First-principles data

DFT-HSE06 gives Na2AgCd2O2F3 [P4/nmm] a calculated direct band gap of 2.81 eV.

DFT-r2SCAN predicts that TaHgS2 [Pbcm] (wavelength: 835, thickness: 10) has a minimum plasma energy over polarizations of 0.94 eV, a median-to-maximum ratio of the plasma frequencies along the three principal axes of 0.52, a transparency bandwidth above the lowest plasmon energy of 0.00 eV, an optical reflectance for 835 nm light of 46 %, a plasmonic figure of merit −ε′/ε″ at 835 nm of 0.44 and a CIE 1976 lightness (L*) of 55.

DFT-r2SCAN gives ThUF9 [P422] (remark: the magnetic order is undecided) a net magnetization of 0.1 μ_B/atom.

r2SCAN, of the electrons alone, at long wavelengths predicts that Tl4Br3Cl [P4/mmm] has a birefringence of 0.004 and a refractive index of 2.357.

DD-RSH-CAM gives orthorhombic BeSiN2 [Pna21] a bandgap calculated with the DD-RSH-CAM functional of 7.49 eV.

DFT-r2SCAN gives Zr2N [P4_2/mnm] an atomic volume of 16 Å3/atom.

DFT-r2SCAN predicts that PdGeP [P213] has a net magnetization of 0.0 μ_B/atom.

PBE+D3(BJ) gives a two-dimensional crystal of 1T-PtSe2 (5-layer stack) an energy of cleavage of 0.7 J m-2.

PET-MAD-S 1.6 (machine-learned potential) gives AlInNSb [R3m] a compression modulus of 69 GPa.

r2SCAN+rVV10 predicts that NbI3Br [C2] has a formation energy per atom of -0.7 eV atom⁻¹.

DFT-r2SCAN gives W6FeP2 [P-4m2] a shear modulus μ of 139 GPa and an E of 357 GPa.

DFT-r2SCAN gives CuHfSiP [P4/nmm] a net magnetization of 0.0 μ_B/atom.

r2SCAN+U predicts that Mo11K5O31 [Pm] (remark: the magnetic order is undecided) has a largest atomic magnetic moment of 0.86 Bohr magnetons, a volume magnetization μ0M of 0.11 T and a magnitude of the spin polarization at the Fermi level of 26 %.

DFT-r2SCAN gives Cd2PtY [Pnma] a crystallographic density Dx of 9.65 g/cm³, an energy above the lowest-energy combination of other phases of 54 meV atom⁻¹, an atomisation energy per atom of 3.66 eV atom⁻¹ and a DOS at EF of 0.39 per eV per atom.

r2SCAN+U gives Pt2PdNiO6 [Pbam] a net magnetization of 0.0 μ_B/atom.

DFT-PBEsol gives the (010) face of SnHfO4 [Cmmm] (13.6-Å-thick slab) a conduction band minimum below the vacuum level of 5.6 eV.